Calculated properties

r2SCAN gives CaS (space group F-43m) a volumetric mass density of 1.93 g/cm3 and a cohesive energy per atom of 4.66 eV per atom. As measured, CaS (Fm-3m) has a cohesive energy of 925 kJ/mol (heats of formation). As measured, CaS (rock salt, Fm-3m) has a density of 2.602 g/cm³ (298 K, X-ray density).

r2SCAN gives Sr2Pt2Ag (space group Immm) a Pt–Pt nearest-neighbor distance of 2.69 Å, a nearest-neighbour Pt–Ag distance of 2.78 Å and a nearest-neighbour Sr–Pt distance of 3.12 Å.

r2SCAN+U predicts that BaCoTeO6 (space group C2) has a Pugh's ratio B/G of 2.27, a vl of 5.53 km s⁻¹, a transverse speed of sound of 2.92 km s⁻¹, an average speed of sound of 3.26 km s⁻¹, a TD of 399 K and a κ_min of 1.1 W/m-K.

r2SCAN predicts that Li2MoO3(TeO3) (space group P21/c) (at 300 K) has a third- to second-order force ratio F3/F2 in percent at classical thermal displacements of 15, a percent of heat-carrying phonon scattering due to four-phonon processes of 9 and a Wigner coherence term as a percentage of total κL of 22.

r2SCAN predicts that W2MoCoB3 (130) (space group Cmcm) (top layer 2 B, then W2B) has an E_vac − EF of 4.8 eV.

HSE06 gives SrAgAuAl3 (space group P63/mmc) an aggregate compressional wave velocity VP of 4.669 km s⁻¹, a transverse wave speed cT in a polycrystalline solid of 2.711 km s⁻¹ and an elastic Debye temperature θD of 329.2 K.

Boltzmann equation in PBEsol predicts that Ag2CdGeTe4 (space group I-4) (temperature: 300) has an average phonon linewidth-to-frequency ratio at 300 K from the Boltzmann transport equation with PBEsol of 3.85 % and an interband tunnelling share of κ_lat at 300 K (Boltzmann equation, PBEsol functional) of 6.17 %.

r2SCAN gives Pr2Pt4Al3 (space group Cmce) a relative width of the superconducting gap distribution on the Fermi surface (r2SCAN functional) of 43 %, a r2SCAN superconducting coherence length in the clean limit of 211 nm, a r2SCAN London penetration depth λL in the clean limit of 87 nm, a λ⟨ω²⟩ (r2SCAN) of 125 meV² and a r2SCAN logarithmically averaged phonon energy ħω_log of 10.0 meV.

revTPSS predicts that Bi2MnTe4 (manganese bismuth telluride) (space group R-3m) has a shear modulus (isotropic average) of 16.0 GPa, a Young's modulus (isotropic average) of 39.5 GPa, an isotropic transverse contraction ratio of 0.235, an elastic constant C11 of 60.0 GPa, an elastic constant C12 of 18.1 GPa and an elastic constant C13 of 14.5 GPa.

r2SCAN+rVV10 predicts that the (110) surface of AgGaTe2 (space group I-42d) (ending in Te over AgGa) has an outward displacement of the outermost Te atoms relative to the slab centre of 0.48 Å.

HSE06 + SOC predicts that electrons in Al2CO (space group R-3m) has a maximum S²σ/τ at 300 K of 2.4 ×10¹⁰ W/(m K² s), a maximum S²σ/τ at 600 K of 6.7 ×10¹⁰ W/(m K² s) and a maximum S²σ/τ at 900 K of 12 ×10¹⁰ W/(m K² s).

r2SCAN gives MgV2O6 (magnesium metavanadate) (space group P21) an electron effective mass along a of 1.2 m₀ and a b-axis electron effective mass of 1.4 m₀.

HSE06 + SOC gives electrons in MoO3 (space group Pnma) a maximum S²σ/τ at 300 K of 26 ×10¹⁰ W/(m K² s), a maximum S²σ/τ at 600 K of 54 ×10¹⁰ W/(m K² s) and a maximum S²σ/τ at 900 K of 79 ×10¹⁰ W/(m K² s).

r2SCAN + SOC gives Y2Co2B2CN (space group P4mm) a Co orbital moment for magnetization along the c axis of 0.025 Bohr magnetons and a local orbital moment on Co for spin quantisation along the a axis of 0.049 Bohr magnetons.

r2SCAN+rVV10 predicts that the 119Sn Mössbauer effect in Pb3SnI2Br6 (space group C2/m) has a tin isomer shift referenced to SnO2 or CaSnO3 of 4.23 mm/s, an electric quadrupole splitting at the tin nucleus of 0.22 mm/s, a principal EFG component Vzz at the Sn site of -2.56 ×10²¹ V/m² and a tin electric field gradient (EFG) asymmetry parameter of 0.49.

r2SCAN with HSE06 band edges gives Cd2SeTe(110) contacted by CuAl2 (remark: this method failed its lab check) an n-type barrier height of -0.09 eV and a p-type barrier height of 1.18 eV.

r2SCAN predicts that Nb2AuGa (space group P4/mmm) has a Ga 4p orbital occupancy per atom of 2.4 and a band center ε_4p − EF of occupied Ga states of -3.25 eV.

r2SCAN predicts that Mg2Pt5ZnSi2 (space group P4/mbm) has an unscreened plasma energy of the conduction electrons of 4.97 eV, a lowest of the three principal unscreened plasma energies of 3.54 eV, an energy of the lowest plasmon mode of 18.61 eV, a LSPR quality factor −ε′/ε″ (λ = 633 nm) of 0.08, an αs (opaque sample) of 38 % and a fraction of daylight transmitted by a 10-nm-thick film of 26 %.

r2SCAN predicts that ZnSiAsP (space group I212121) has a Zn 3d orbital occupancy per atom of 10, a band center ε_3d − E_VBM of occupied Zn states of -6.88 eV, a Si 3p orbital occupancy per atom of 2.4, an As 4s orbital occupancy per atom of 1.6, a band center ε_4s − E_VBM of occupied As states of -10.93 eV and an As 4p orbital occupancy per atom of 4.0.

MEAM (force field) predicts that MnFe14Co (space group Cmmm) has an atomic volume of 12 Å³ per atom.

r2SCAN predicts that VFe3Pt4 (space group Pmma) has a V magnetic moment of -1.61 Bohr magnetons.

PBEsol predicts that BaPdO3 (space group P63mc) has a volumetric mass density of 6.555 g/cm3, a mean NN distance of 2.146 Å, a lattice parameter along the a axis of 5.651 Å, a c of 5.345 Å and a mean nearest-neighbour (NN) distance of palladium for a coordination number of 6 of 2.008 Å.

r2SCAN gives Ca7CuPt2O12 (space group C2) (calculated at 300 K) a lattice thermal conductivity κL of 2.9 W/m-K, a κ_lat without phonon-isotope scattering of 2.9 W/m-K, a lattice thermal conductivity κL for 100 nm grains of 2.4 W/m-K, a lattice contribution to the thermal diffusivity of 1.1 mm²/s, a heat capacity at constant volume (Cv) of 2.67 MJ/(m³ K) and a heat-capacity-weighted anharmonic phonon linewidth as a percentage of frequency of 2.6.

r2SCAN + SOC gives electrons in SrCuBi (space group P63/mmc) (remark: The undoped crystal's own electrons and holes change the coefficient by 10 μV/K or more up to 10²⁰ per cm³ at 300 K, up to 10²¹ at 600 K and up to 10²¹ at 900 K, and the second set's often at heavier doping and lower temperature too. Those values hang on the overlap, and on giving electrons and holes the same relaxation time. r2SCAN can close a real gap) a Seebeck coefficient S at T = 600 K and doping concentration 1e+18 cm⁻³ of -24 μV K⁻¹, a Seebeck coefficient S at T = 600 K and doping concentration 1e+19 cm⁻³ of -32 μV K⁻¹, a Seebeck coefficient S at T = 600 K and doping concentration 1e+20 cm⁻³ of -94 μV K⁻¹ and a Seebeck coefficient S at T = 600 K and doping concentration 1e+21 cm⁻³ of -135 μV K⁻¹.